compound	space group	theory	calculated band gap [eV]
TiGeO3	I4/m	hybrid DFT (HSE06)	2.69